formula & space group & functional & result \\
\hline
Fe$_5$Co$_6$Pt$_2$Ni & P4mm & PET-OMat-S (machine-learned potential) & cell volume (Z = 1) 168.0 Å³ \\
KAg$_2$SbS$_4$ & I-42m & rVV10 & cell volume 411.7 Å³; number of atoms in the cell 16 \\
WMoRuCu & Pmm2 & PBEsol & cell volume 55.95 Å³; number of atoms in the cell 4 \\
stannite Cu$_2$HgSiTe$_4$ & - & r2SCANh & cell volume 446.4 Å³; number of formula units Z 2 \\
AlB2 & P6/mmm & LDA & cell volume (3 atoms) 24.81 Å³ \\
MnFe2Ni9 & P4/mmm & PBE & cell volume (12 atoms) 134.4 Å³ \\
alpha-Bi$_2$O$_3$ & P2$_1$/c & PBEsol & cell volume 324.6 Å³; number of atoms in the cell 20 \\
La2MgPtSe5 & P21 & r2SCAN+rVV10 & cell volume 442.8 Å³; number of formula units Z 2; volume per atom 24.60 Å³ \\
PtI4 & Fdd2 & r2SCAN+rVV10 & cell volume (40 atoms) 1339 Å³ \\
SnSi$_7$ & Pm & PET-OMat-S (machine-learned potential) & cell volume 176.5 Å³; number of formula units Z 1 \\
NdSe$_2$ & P2$_1$/c & r2SCAN & cell volume 301.6 Å³; number of atoms in the cell 12 \\
K$_2$GeF$_6$ & P-3m1 & r2SCAN & cell volume (Z = 1) 125.8 Å³ \\
Rh$_3$AuZn$_2$ & P4/mmm & HISS & cell volume (Z = 1) 84.34 Å³ \\
C$_3$HBN & P-3m1 & r2SCAN+rVV10 & cell volume 89.04 Å³; number of formula units Z 2 \\
V$_3$O$_7$ & C2 & r2SCAN & cell volume 1173 Å³; number of atoms in the cell 40 \\
Ca2Ag5Zn5 & Pmmm & r2SCAN & cell volume (Z = 1) 225.4 Å³; volume per atom 18.78 Å³ \\